Computed values

When PdAgO2 (C2/m) is calculated with DFT (PBEsol), the unit-cell volume is 214.5 Å³ and the number of formula units Z is 4.
We ran SevenNet-0 (machine-learned potential) on α-trilithium nitride and found that its unit cell volume (4 atoms) is 44.87 Å³.
We ran HSE06 hybrid DFT on Ta3Co (P4/mmm) and found that its cell volume (Z = 1) is 64.16 Å³.
We ran r2SCAN meta-GGA on NiCoAs2S2 (P21) and found that its conventional cell volume is 178.7 Å³, its number of formula units Z is 2 and its volume per atom is 14.89 Å³.
We ran r²SCAN+rVV10 on HgCdAs2P2 (C222) and found that its unit-cell volume is 556.8 Å³ and its number of formula units Z is 4.
We ran r2SCAN meta-GGA on Li2Ac3Rh7 (Cm) and found that its volume of the conventional unit cell is 451.4 Å³ and its number of atoms in the cell is 24.
When ZrCu2Zn (Fm-3m) is calculated with PET-OMAD-S (machine-learned potential), the unit cell volume (16 atoms) is 229.6 Å³ and the volume per atom is 14.35 Å³.
When LuGaSe2 (Pm) is calculated with MACE-MPA-0 (machine-learned potential) (remark: doubtful), the cell volume V (Z = 1) is 89.20 Å³.
When behierite (BTaO4) is calculated with DFT (PBEsol), the volume of the unit cell (24 atoms) is 211.9 Å³.
When Ag3FeOF4 (Pc) is calculated with r²SCAN+U, the volume of the unit cell (Z = 2) is 240.3 Å³.
We ran DFT (PBEsol) on zinc-blende InSb (F-43m) and found that its volume of the conventional unit cell (Z = 4) is 277.2 Å³.
We ran DFT (PBEsol) on Cu2Ge (P4/nmm) and found that its unit-cell volume is 79.83 Å³ and its number of formula units Z is 2.
We ran DFT (PBEsol) on Sc3AlN4 (P2/m) and found that its unit cell volume is 168.9 Å³ and its number of atoms in the cell is 16.
When Na2O (disodium oxide) (Fm-3m) is calculated with r2SCAN meta-GGA, the volume of the unit cell is 166.2 Å³ and the number of formula units Z is 4.
We ran GFN1-xTB (tight binding) on Al5InP2As4 (P3m1) and found that its unit cell volume (Z = 1) is 266.5 Å³ and its volume per atom is 22.21 Å³.
When LiInSi (F-43m) is calculated with DFT (PBEsol), the unit-cell volume is 238.0 Å³, the number of atoms in the cell is 12 and the volume per atom is 19.83 Å³.
We ran PBE+U on Nd3GdAl4O12 (Pm) and found that its unit cell volume is 217.0 Å³ and its number of atoms in the cell is 20.
We ran r²SCAN+rVV10 on K8AuO3 (R-3m) and found that its conventional cell volume (hexagonal axes, 36 atoms) is 1375 Å³.
We ran PET-MAD-S 1.6+D3(BJ) (machine-learned potential) on CaCdOS (P63mc) and found that its unit cell volume is 153.3 Å³ and its number of atoms in the cell is 8.
When Ba2PdO3 (Immm) is calculated with DFT (PBE), the volume of the unit cell (12 atoms) is 214.0 Å³ and the volume per atom is 17.83 Å³.
We ran r2SCAN meta-GGA on HfTaNbCu (F-43m) and found that its conventional cell volume (16 atoms) is 275.6 Å³.
When LaNb2Ru3 (P4/mmm) is calculated with DFT (PBEsol), the cell volume (6 atoms) is 104.9 Å³.
When orthorhombic silver(I) sulfate is calculated with HSEsol, the volume of the unit cell (Z = 8) is 751.0 Å³.
When CdO (Fm-3m) is calculated with DFT (PBEsol), the unit cell volume (Z = 4) is 103.2 Å³.
When Nb2Mn3Au (P63/mmc) is calculated with DFT (PBEsol), the unit cell volume (12 atoms) is 165.2 Å³.
We ran PET-OMat-S (machine-learned potential) on Hf3TiN4 (Pm-3m) and found that its conventional cell volume is 89.84 Å³ and its number of atoms in the cell is 8.
When Nb2BO (R-3m) is calculated with DFT (PBEsol), the unit cell volume (hexagonal axes, Z = 3) is 140.3 Å³ and the volume per atom is 11.69 Å³.
When TiB (P21/m) is calculated with r2SCAN meta-GGA, the conventional cell volume is 42.32 Å³ and the number of atoms in the cell is 4.
When Sc3Se2S2 (C2/m) is calculated with N12, the unit cell volume is 281.0 Å³ and the number of atoms in the cell is 14.
When Sn2PbSi (Pmm2) is calculated with PW91, the unit cell volume is 137.1 Å³, the number of atoms in the cell is 4 and the volume per atom is 34.28 Å³.
When YAl2N3 (Cmc21) is calculated with r2SCAN meta-GGA, the cell volume (24 atoms) is 297.8 Å³.
When Al4SnAs2Se (I-42m) is calculated with r2SCAN meta-GGA (remark: doubtful: two programs disagree under PBEsol), the volume of the conventional unit cell is 397.2 Å³ and the number of atoms in the cell is 16.